DFT results

CrF4 in I41md by r²SCAN+U => ΔE_hull 12 meV atom⁻¹, ρ 3.56 g/cm3; vs experimental value: CrF4 (amorphous): density 2.89 g/cm³